Calculated properties

| Compound | Symmetry | Functional | Specific heat capacity at constant volume cV (T = 298 K) [J/(g K)] |
|---|---|---|---|
| CrMnO₈P₂ | P2₁/m | r2SCAN+U | 0.643 |